compound  space group  case  functional  remark  E_surf [J/m2]
monoclinic MgNaRb13Ge16  #14  (102) face  r²SCAN  -  0.27
tetragonal IrMoTa6  #139  (114) face, outermost layer IrMoTa6, subsurface IrMoTa6  r²SCAN  -  2.82
orthorhombic Al4TaTi  #63  (010) face, 12.2 Å film  WC  doubtful: it includes the strain energy of another functional's geometry  1.97
orthorhombic Hg5Pd3Na  #39  (322) face  r²SCAN  -  0.63
orthorhombic MnFeO4B  #62  (010) face, outermost layer MnFeO4B, subsurface MnFeO4B  r2SCAN+U  -  0.96
monoclinic C6H4Cl3CsN2O3  #11  (110) face, outermost layer a half-occupied layer of H, subsurface 2 H, N, O, a half-occupied layer of H and OCl  r2SCAN+rVV10  -  0.20
monoclinic MgTeO4  #13  (11-1) face  r²SCAN  -  0.97
orthorhombic Hf2Si  #70  (111) face  r²SCAN  -  2.52
trigonal Nb3C2HS  #164  (0001) face  r²SCAN  -  0.04
hexagonal Ga2FeHf6  #189  (11-20) face, no spin  PBEsol  -  1.91
hexagonal OsRu  #187  (10-11) face  r²SCAN  -  3.46
hexagonal RbMgCO3F  #189  (10-10) face, outermost layer O, subsurface Rb  r²SCAN  -  0.69
Heusler CuNi2Sb  -  (110) face, 10.4 Å film  LDA  doubtful: it includes the strain energy of another functional's geometry  1.35
RaCa2As2  P-3m1  (11-20) surface, 4.9 Å film  PBEsol  -  0.63
orthorhombic Nb2Ti3B6  #65  (010) face  r²SCAN  -  2.88
monoclinic Al2InP3  #9  (010) face, 5.9 Å film  r²SCAN  -  0.95
Ti3PtN  R-3c  (11-23) surface  r²SCAN  -  2.42
KRuO4  I41/a  (001) surface, 12.6 Å film  r²SCAN  -  0.19
CuRuO4  Cmmm  (100) surface  r²SCAN  -  0.73
orthorhombic BaFe2P2O7F2  #59  (100) face, outermost layer a half-occupied layer of Fe, subsurface 2 O  r2SCAN+U  -  0.85
L12 Ir3Zr  #221  (211) face  r²SCAN  -  2.95
hexagonal GeSb2Te4  #166  (0001) face, outermost layer Te, subsurface Sb  r2SCAN+rVV10  -  0.16
NaBa2O  Cmme  (011) surface  r²SCAN  perhaps lowered by a distortion  0.26
tetragonal Zn4Pt5Fe  #123  (110) face, 4.0 Å film  PBEsol+SOC  doubtful: it includes the strain energy of another functional's geometry  1.96
rhombohedral GaZr2P3O12  #167  (01-12) face, outermost layer a half-occupied layer of GaO2, subsurface PO2  r²SCAN  -  0.66
L10 MnPd  P4/mmm  (001) surface, ending in half a plane of Mn over Pd  r²SCAN  -  2.16
tetragonal InMg2CuS4  #121  (101) face, outermost layer a half-occupied layer of Cu, subsurface S  r²SCAN  -  0.67
FeNiPt  P3112  (2-1-11) surface  r²SCAN  -  1.93
monoclinic Cd2Sb2AsCl  #15  (201) face  r2SCAN+rVV10  -  0.52
tetragonal Zn4Pd5Pt4  #87  (110) face, 20.5 Å film  r²SCAN  -  1.82
Ca4SbAsO  I4mm  (110) surface, ending in half a plane of Ca over Ca2SbAsO  r²SCAN  -  0.77
Y2CoSi2  C2/m  (010) surface, 6.1 Å film  SevenNet-0 (machine-learned potential)  -  1.44